DFT results

With r2SCAN, we obtain for KNb3O8 (potassium triniobate) (Cmmm) a unit-cell volume of 1754 Å³ and a number of atoms in the cell of 96. With MACE-MPA-0+D3(BJ) (machine-learned potential), we obtain for wurtzite ZnTe (P63mc) a unit-cell volume (Z = 2) of 114.8 Å³. With r2SCAN, we obtain for UMoB4 (Cmmm) a unit-cell volume of 253.4 Å³ and a number of formula units Z of 4. With PBEsol, we obtain for rock-salt NaF (Fm-3m) a unit-cell volume of 100.3 Å³, a number of atoms in the cell of 8 and a volume per atom of 12.53 Å³. With PBEsol, we obtain for Pt5Ni4Cu (P4/mmm) a unit-cell volume (10 atoms) of 129.3 Å³. With PBE, we obtain for Ti4C3 (R-3m) a unit-cell volume (hexagonal axes, Z = 3) of 266.8 Å³. With r2SCAN, we obtain for PaCoPN (P4/nmm) a unit-cell volume of 113.8 Å³ and a number of atoms in the cell of 8. With mBEEF, we obtain for Sc2N (R-3m) a unit-cell volume (hexagonal axes) of 144.4 Å³, a number of atoms in the cell of 9 and a volume per atom of 16.05 Å³. With r2SCAN+rVV10, we obtain for CdIn2HfO4 (P-3m1) a unit-cell volume (Z = 1) of 137.9 Å³. With PET-OMat-S (machine-learned potential), we obtain for Li4SrSe2I2 (P4/mmm) a unit-cell volume (9 atoms) of 258.3 Å³. With r2SCAN, we obtain for NaCrH4 (P2_1/c) a unit-cell volume of 115.1 Å³ and a number of formula units Z of 2. With r2SCAN, we obtain for NaBa2Cu3S5 (C2/m) a unit-cell volume (44 atoms) of 939.0 Å³. Calculations on CsY2CuS4 (Cmcm) with r2SCAN yield a unit-cell volume of 777.9 Å³ and a number of formula units Z of 4. With PBEsol, we obtain for GaInSe2 (R3m) a unit-cell volume (hexagonal axes) of 279.4 Å³, a number of formula units Z of 3 and a volume per atom of 23.28 Å³. Calculations on SeF (P1) with r2SCAN+rVV10 yield a unit-cell volume (Z = 4) of 163.2 Å³ and a volume per atom of 20.40 Å³. Calculations on Ag16Cu8AsP7S32 (I-4) with r2SCANh yield a unit-cell volume of 2573 Å³ and a number of atoms in the cell of 128. With r2SCAN, we obtain for Sc2MoB4 (Imm2) a unit-cell volume (Z = 2) of 150.9 Å³ and a volume per atom of 10.78 Å³. With HSE06, we obtain for LaPd5P (P4/mmm) a unit-cell volume of 119.4 Å³ and a number of formula units Z of 1. Calculations on Rb2ZnF6 (Fm-3m) with HISS yield a unit-cell volume (Z = 4) of 621.6 Å³. With r2SCAN, we obtain for Cu5Si3 (Pbam) a unit-cell volume (Z = 2) of 193.3 Å³. With PBEsol, we obtain for SnZrSi2O8 (Pmmm) a unit-cell volume of 124.5 Å³ and a number of atoms in the cell of 12. With AM05, we obtain for V4CN (P-3m1) a unit-cell volume (6 atoms) of 62.43 Å³ and a volume per atom of 10.41 Å³. With HSE06, we obtain for Cu3S2 (R32) a unit-cell volume (hexagonal axes) of 234.1 Å³, a number of atoms in the cell of 15 and a volume per atom of 15.61 Å³. With r2SCAN, we obtain for TlCuSe2 (I-42d) a unit-cell volume (Z = 4) of 411.0 Å³ and a volume per atom of 25.69 Å³.